DFT results

According to r2SCANh, α-quartz GeO2 has a cell volume V (Z = 3) of 122.0 Å³ and a volume per atom of 13.56 Å³.
At the r²SCAN level, HfSi2 (P6222) shows a cell volume V of 144.0 Å³, a number of atoms in the cell of 9 and a volume per atom of 16.00 Å³.
At the r²SCAN level, AlGaMn4C2 (P-6m2) shows a cell volume V (8 atoms) of 90.40 Å³ and a volume per atom of 11.30 Å³.
According to GGA-PBEsol, AlMn3C (Pm-3m) has a cell volume V of 53.12 Å³ and a number of formula units Z of 1.
According to GGA-PBEsol, ZnLa (Pm-3m) has a cell volume V (2 atoms) of 50.22 Å³ and a volume per atom of 25.11 Å³.
According to GGA-PBEsol, Ge2Si3 (Imm2) has a cell volume V (20 atoms) of 420.4 Å³ and a volume per atom of 21.02 Å³.
According to GGA-PBEsol, AlAuZr (Amm2) (remark: doubtful: it relaxed to a cell whose proportions differ from the given one's by over 8%) has a cell volume V of 108.4 Å³ and a number of formula units Z of 2.
According to r²SCAN, Zn4Lu (I4/mmm) has a cell volume V of 165.3 Å³, a number of atoms in the cell of 10 and a volume per atom of 16.53 Å³.
According to GGA-PBEsol, Ca5SrSe6 (C2/m) has a cell volume V (24 atoms) of 624.3 Å³.
At the HSE06 level, SnSrCs2Te4 (I-42m) shows a cell volume V (Z = 2) of 701.3 Å³.
At the r²SCAN level, Fe3O5 (C2/m) shows a cell volume V of 180.0 Å³ and a number of atoms in the cell of 16.
At the r2SCAN+rVV10 level, Ni3GeSi2 (P21/m) shows a cell volume V of 141.7 Å³, a number of atoms in the cell of 12 and a volume per atom of 11.81 Å³.
According to SOGGA11, AlSc3N4 (Pm-3m) has a cell volume V (8 atoms) of 86.23 Å³.
According to r²SCAN, BiPd6Mn (R-3m) has a cell volume V (hexagonal axes, Z = 6) of 770.4 Å³.
According to WC, In3PAs2 (P3m1) has a cell volume V (6 atoms) of 162.8 Å³ and a volume per atom of 27.14 Å³.
At the r²SCAN level, Mo3Cs2O10 (C2/c) shows a cell volume V of 1172 Å³ and a number of atoms in the cell of 60.
According to r²SCAN, Cd4SSeTe2 (R3m) has a cell volume V (hexagonal axes, 24 atoms) of 745.2 Å³.
According to r²SCAN, LaCa2O3 (P-3m1) has a cell volume V of 89.22 Å³ and a number of formula units Z of 1.
According to PET-OMAD-S (machine-learned potential), Pb3Si (P-4m2) has a cell volume V of 141.2 Å³ and a number of atoms in the cell of 4.
According to GGA-PBEsol, Ag2CuSn (Pmn21) has a cell volume V (8 atoms) of 134.2 Å³.
According to r²SCAN, Zn2Ag4Ba3 (C2/m) has a cell volume V (18 atoms) of 527.0 Å³.
At the GGA-PBEsol level, In3P2As (Cc) shows a cell volume V (Z = 4) of 629.5 Å³.
According to r²SCAN, W4Nb2Ta3 (C2/m) has a cell volume V (Z = 2) of 304.6 Å³.
At the GGA-PBEsol level, SnSi7C8 (P3m1) shows a cell volume V of 175.8 Å³ and a number of atoms in the cell of 16.
At the PBE+U level, Cs4Cr2O5 (C2/c) shows a cell volume V of 1054 Å³ and a number of formula units Z of 4.
At the GGA-PBEsol level, V2CuO6 (P-1) shows a cell volume V of 113.4 Å³ and a number of formula units Z of 1.
At the HSE06 level, cubic perovskite BaNbO3 (Pm-3m) shows a cell volume V of 68.00 Å³ and a number of atoms in the cell of 5.
At the PET-MAD-S 1.6 (machine-learned potential) level, Ru3WTaTi (P3m1) shows a cell volume V of 90.78 Å³, a number of atoms in the cell of 6 and a volume per atom of 15.13 Å³.
At the r²SCAN level, CoLiCs2H6 (P-3m1) shows a cell volume V of 154.8 Å³, a number of formula units Z of 1 and a volume per atom of 15.48 Å³.
At the r²SCAN level, WTa (Cmmm) shows a cell volume V of 201.8 Å³ and a number of formula units Z of 6.
At the HSE06 level, Al3InN3As (P3m1) shows a cell volume V of 113.9 Å³ and a number of formula units Z of 1.
At the r2SCAN+rVV10 level, Bi5Sn2In5 (C2/m) shows a cell volume V of 691.9 Å³ and a number of atoms in the cell of 24.